Compound & Symmetry & System & Functional & Remark & Result \\
\hline
Y4ScTe5 & I4/m, no. 87 & - & r2SCAN+rVV10 & - & interband contribution to ε2 at 0.5 eV 27; interband contribution to ε2 at 0.75 eV 9.3; interband contribution to ε2 at 1 eV 5.3; interband contribution to ε2 at 1.25 eV 4.1; interband contribution to ε2 at 1.5 eV 3.6; interband contribution to ε2 at 2 eV 2.8 \\
InAsS4 & I-4, no. 82 & vacancy on the As sublattice (VAs), at the chemical potential limit most favorable to the defect & r2SCAN+rVV10 with HSE06 band edges & further charges may be stable & formation energy with the Fermi level at midgap 1.52 eV \\